- Ag3Ba4Pb4Zn [No. 44]: SevenNet-l3i5 (machine-learned potential) unit-cell volume 831.6 Å³, number of atoms in the cell 24, volume per atom 34.65 Å³
- K4Sr(CN2)3 [Im-3m]: r2SCAN+rVV10 unit-cell volume (Z = 2) 463.7 Å³
- Pb5SSe4 [No. 71]: DFT-r2SCAN unit cell volume 578.4 Å³, number of atoms in the cell 20
- CSi6Ta10 [No. 162]: PET-OMat-S (machine-learned potential) unit cell volume 260.2 Å³, number of formula units Z 1
- LiNaO4Se [No. 82]: DFT-r2SCAN cell volume (Z = 2) 205.7 Å³
- L10 FePt [No. 123]: DFT-PBE volume of the conventional unit cell (2 atoms) 28.36 Å³, volume per atom 14.18 Å³
- Al2Cd2Se6Zn [No. 1]: DFT-PBEsol unit-cell volume 283.0 Å³, number of formula units Z 1
- 18R-SZn: DFT (LDA) unit-cell volume (hexagonal axes, Z = 18) 682.0 Å³
- K5ZnAs2Br [P3m1]: DFT-r2SCAN volume of the unit cell (9 atoms) 324.4 Å³
- Co8MnNi [No. 156]: PET-OMat-S (machine-learned potential) unit cell volume 107.5 Å³, number of formula units Z 1
- TaWFeCoGeSi [P1]: DFT-r2SCAN unit cell volume (12 atoms) 174.7 Å³, volume per atom 14.56 Å³
- Fe2Pd [No. 15]: MACE-MPA-0 (machine-learned potential) unit cell volume (Z = 4) 160.8 Å³, volume per atom 13.40 Å³